DFT results

At the r²SCAN level, Ag₅SiS₄ (Pmmn, orthorhombic) shows a plasma energy of 2.08 eV, an RMS Fermi velocity of 3.92 ×10⁵ m/s, a resistivity–mean free path product (ρλ) of 46.4 ×10⁻¹⁶ Ω m², an ωp,min of 1.13 eV, a ħω_p (max) of 2.92 eV and a ρλ along the most favorable axis of 25.0 ×10⁻¹⁶ Ω m².
At the r²SCAN level, Ba₄Sr₃Ca (C2/m, monoclinic) shows a plasma energy of 0.56 eV, an RMS Fermi velocity of 1.38 ×10⁵ m/s, a resistivity–mean free path product (ρλ) of 232 ×10⁻¹⁶ Ω m², an ωp,min of 0.44 eV, a ħω_p (max) of 0.62 eV and a ρλ along the most favorable axis of 191 ×10⁻¹⁶ Ω m².
According to r²SCAN, Ta₃AlB₄ (Pmmm, orthorhombic) has a plasma energy of 4.57 eV, an RMS Fermi velocity of 4.46 ×10⁵ m/s, a resistivity–mean free path product (ρλ) of 12.3 ×10⁻¹⁶ Ω m², an ωp,min of 3.44 eV, a ħω_p (max) of 5.27 eV and a ρλ along the most favorable axis of 9.52 ×10⁻¹⁶ Ω m².
According to r²SCAN, FeIr₆Ga₅ (Immm, orthorhombic) has a plasma energy of 3.47 eV, an RMS Fermi velocity of 4.06 ×10⁵ m/s, a resistivity–mean free path product (ρλ) of 24.9 ×10⁻¹⁶ Ω m², an ωp,min of 3.28 eV, a ħω_p (max) of 3.69 eV and a ρλ along the most favorable axis of 22.0 ×10⁻¹⁶ Ω m².
At the r²SCAN level, TiAgAl6 (P-6m2) shows a plasma energy of 5.28 eV, an RMS Fermi velocity of 6.88 ×10⁵ m/s, a resistivity–mean free path product (ρλ) of 12.8 ×10⁻¹⁶ Ω m², an ωp,min of 4.28 eV, a ħω_p (max) of 5.72 eV and a ρλ along the most favorable axis of 11.3 ×10⁻¹⁶ Ω m².
According to r²SCAN, Ta₃WCr₈ (P3m1, trigonal) has a plasma energy of 2.93 eV, an RMS Fermi velocity of 2.23 ×10⁵ m/s, a resistivity–mean free path product (ρλ) of 13.4 ×10⁻¹⁶ Ω m², an ωp,min of 2.92 eV, a ħω_p (max) of 2.95 eV and a ρλ along the most favorable axis of 12.5 ×10⁻¹⁶ Ω m².
According to r²SCAN, Ca₇Al₁₀ (R3̄m, rhombohedral) has a plasma energy of 2.64 eV, an RMS Fermi velocity of 4.71 ×10⁵ m/s, a resistivity–mean free path product (ρλ) of 35.1 ×10⁻¹⁶ Ω m², an ωp,min of 2.44 eV, a ħω_p (max) of 2.74 eV and a ρλ along the most favorable axis of 33.2 ×10⁻¹⁶ Ω m².
At the r²SCAN level, MnIrGe₂ (C2/m, monoclinic) shows a plasma energy of 2.75 eV, an RMS Fermi velocity of 3.35 ×10⁵ m/s, a resistivity–mean free path product (ρλ) of 23.2 ×10⁻¹⁶ Ω m², an ωp,min of 1.97 eV, a ħω_p (max) of 3.41 eV and a ρλ along the most favorable axis of 15.1 ×10⁻¹⁶ Ω m².